DFT results

| crystal | space group | case | theory | 50% thermal conductivity accumulation frequency at 100 nm grain size [cm^-1] | 90% thermal conductivity accumulation frequency at 100 nm grain size [cm^-1] |
|---|---|---|---|---|---|
| LiTa3O8 | P21/c | at 300 K | DFT-r2SCAN | 58 | 156 |
| GaInZn₃O₆ | #160 | at 600 K | DFT-r2SCAN | 94 | 205 |
| ZnP | #2 | at 600 K | DFT-r2SCAN | 69 | 150 |
| ZnCdMg₆O₈ | #123 | at 300 K | DFT-r2SCAN | 148 | 355 |
| FeNiZnF₆ | #102 | at 300 K | r²SCAN+U | 88 | 203 |
| barium thiosilicate (Ba₂SiS₄) | #62 | at 300 K | r²SCAN+rVV10 | 44 | 242 |
| WNbCa₂O₆ | #14 | at 600 K | r²SCAN+U | 79 | 277 |
| AuRb₃Ge₄ | #59 | at 300 K | DFT-r2SCAN | 25 | 59 |
| ordered WTe₁.₅Se₀.₅ | #6 | at 600 K | r²SCAN+rVV10 | 49 | 98 |
| GaSc₃O₆ | #148 | at 300 K | DFT-r2SCAN | 111 | 272 |
| Cr₄CuAgSe₈ | #216 | at 300 K | DFT-r2SCAN | 48 | 131 |
| CeTeCl | #129 | at 600 K | r²SCAN+rVV10 | 72 | 191 |